Simulation summary

With PET-MAD, harmonic, at constant volume, on a structure that the potential relaxed and DFT didn't, we obtain for BaSr<sub>3</sub>Pt<sub>5</sub> (Pbcm, orthorhombic) a constant-volume heat capacity C<sub>V</sub> at 298 K (MLIP, harmonic approximation) of 220.5 J/(mol K).

Calculations on trititanium aluminide (Ti3Al) (Pmmn, orthorhombic) with DFT (PBEsol) yield a min. optical phonon freq. at Γ (imag. as negative) of 126.4 cm-1, an isotropically averaged linear thermal expansion coefficient (TEC) at 300 K of 8.354 ppm/K, a Grüneisen parameter at 300 K of 1.270, a heat capacity C<sub>p</sub> at 300 K of 94.16 J/(mol K) and an entropy at 298.15 K of 106.92 J/(mol K). As measured, Ti3Al (D0_19, P63/mmc) has a linear thermal expansion coefficient of 12 10⁻⁶/K.

With r2SCAN+U, we obtain for SrBi<sub>4</sub>Cu<sub>3</sub>O<sub>12</sub> (Im-3, cubic) an energy above hull (E<sub>hull</sub>) of 76 meV per atom, a D(E<sub>F</sub>) of 0.13 per eV per atom, a band-structure Sommerfeld coefficient γ<sub>band</sub> of 6.0 mJ/(mol K²), a density of 8.13 g/cc and a formation enthalpy with spin-orbit coupling of -1.148 eV/atom.

Calculations on BaCaMg<sub>2</sub> (P4/mmm, tetragonal) with DFT (r2SCAN) yield an energy above hull (E<sub>hull</sub>) of 41 meV per atom, an E<sub>coh</sub> of 1.94 eV/atom, a D(E<sub>F</sub>) of 0.77 per eV per atom, a band-structure Sommerfeld coefficient γ<sub>band</sub> of 7.24 mJ/(mol K²) and a density of 2.58 g/cc.

Calculations on Cs<sub>2</sub>AgAmI<sub>6</sub> (Fm-3m, cubic) with r2SCAN+rVV10 yield an energy above hull (E<sub>hull</sub>) of 19 meV per atom, an E<sub>coh</sub> of 2.93 eV/atom, a D(E<sub>F</sub>) of 0.32 per eV per atom, a band-structure Sommerfeld coefficient γ<sub>band</sub> of 7.5 mJ/(mol K²), a density of 5.22 g/cc and a formation enthalpy with spin-orbit coupling of -1.318 eV/atom.

With DFT (r2SCAN), we obtain for Mn3Ru4Al (Pmmm) an energy above hull (E<sub>hull</sub>) of 21 meV per atom, an E<sub>coh</sub> of 5.09 eV/atom, a D(E<sub>F</sub>) of 0.57 per eV per atom, a band-structure Sommerfeld coefficient γ<sub>band</sub> of 10.80 mJ/(mol K²) and a density of 9.28 g/cc.

Calculations on Cu6Au2Ga (C2/m) with DFT (r2SCAN) yield an energy above hull (E<sub>hull</sub>) of 75 meV per atom, an E<sub>coh</sub> of 3.67 eV/atom, a D(E<sub>F</sub>) of 0.27 per eV per atom, a band-structure Sommerfeld coefficient γ<sub>band</sub> of 5.76 mJ/(mol K²), a density of 11.46 g/cc and a formation enthalpy with spin-orbit coupling of -0.006 eV/atom.

Calculations on La2IrSn3 (Cm) with DFT (r2SCAN) yield an energy above hull (E<sub>hull</sub>) of 80 meV per atom, an E<sub>coh</sub> of 4.88 eV/atom, a D(E<sub>F</sub>) of 0.71 per eV per atom, a band-structure Sommerfeld coefficient γ<sub>band</sub> of 10.08 mJ/(mol K²), a density of 8.62 g/cc and a formation enthalpy with spin-orbit coupling of -0.750 eV/atom.

Calculations on Cs2NaMnF6 (I4/mmm) with r2SCAN+U yield a 50 K vibrational entropy of 35 J/(mol K), a 100 K vibrational entropy of 104 J/(mol K), a 200 K vibrational entropy of 224 J/(mol K), a 298 K vibrational entropy of 309 J/(mol K), a 600 K vibrational entropy of 473 J/(mol K) and a 1000 K vibrational entropy of 599 J/(mol K).

Calculations on SrNiPdAl<sub>5</sub> (Imm2, orthorhombic) with DFT (r2SCAN) yield an energy above hull (E<sub>hull</sub>) of 4 meV per atom, an E<sub>coh</sub> of 4.14 eV/atom, a D(E<sub>F</sub>) of 0.30 per eV per atom, a band-structure Sommerfeld coefficient γ<sub>band</sub> of 5.60 mJ/(mol K²) and a density of 4.43 g/cc.

With PBEsol+DMFT, we obtain for MgCoSn<sub>2</sub> (Cmcm, orthorhombic) a Sommerfeld coefficient γ of 4.776 mJ/(mol K²).

Calculations on Mg<sub>2</sub>Pd<sub>3</sub>Au<sub>3</sub> (Pmmm, orthorhombic) with DFT (r2SCAN) yield an energy above hull (E<sub>hull</sub>) of 0.0 meV per atom, an E<sub>coh</sub> of 3.80 eV/atom, a D(E<sub>F</sub>) of 0.19 per eV per atom, a band-structure Sommerfeld coefficient γ<sub>band</sub> of 3.52 mJ/(mol K²), a density of 12.39 g/cc and a formation enthalpy with spin-orbit coupling of -0.560 eV/atom.

With DFT (r2SCAN), we obtain for Zr<sub>2</sub>Pt<sub>2</sub>AlSb (I-42d, tetragonal) a 50 K vibrational entropy of 18.0 J/(mol K), a 100 K vibrational entropy of 64.2 J/(mol K), a 200 K vibrational entropy of 142.8 J/(mol K), a 298 K vibrational entropy of 197.4 J/(mol K), a 600 K vibrational entropy of 298.2 J/(mol K) and a 1000 K vibrational entropy of 373.8 J/(mol K).

With r2SCAN+rVV10, we obtain for La<sub>7</sub>C<sub>2</sub>Bi<sub>3</sub> (Cmmm, orthorhombic) an energy above hull (E<sub>hull</sub>) of 30 meV per atom, an E<sub>coh</sub> of 5.14 eV/atom, a D(E<sub>F</sub>) of 0.60 per eV per atom, a band-structure Sommerfeld coefficient γ<sub>band</sub> of 16.9 mJ/(mol K²), a density of 7.77 g/cc and a formation enthalpy with spin-orbit coupling of -0.737 eV/atom.

With PBEsol+DMFT, we obtain for RuPb<sub>2</sub> (I4/mcm, tetragonal) a Sommerfeld coefficient γ of 6.972 mJ/(mol K²).

With DFT (r2SCAN), we obtain for In<sub>3</sub>Ga<sub>8</sub>Al<sub>3</sub> (Immm, orthorhombic) an energy above hull (E<sub>hull</sub>) of 78 meV per atom, an E<sub>coh</sub> of 2.83 eV/atom, a D(E<sub>F</sub>) of 0.33 per eV per atom, a band-structure Sommerfeld coefficient γ<sub>band</sub> of 10.9 mJ/(mol K²) and a density of 5.96 g/cc.